Computed values

## Ti4ZnSnN2 (space group P-6m2)
r2SCAN results
states at Fermi level with spin-orbit coupling: 0.54 per eV per atom

## Na2GdOsO6 (space group C2/m)
r2SCAN results
states at Fermi level with spin-orbit coupling: 0.28 per eV per atom

## Ca-Ir-Ga compound Ca<sub>2</sub>IrGa<sub>6</sub> (space group C2/m)
r2SCAN results
states at Fermi level with spin-orbit coupling: 0.26 per eV per atom

## Sc-Ag-Au-Ga compound Sc<sub>4</sub>AgAu<sub>2</sub>Ga (space group R-3m)
r2SCAN results
states at Fermi level with spin-orbit coupling: 0.63 per eV per atom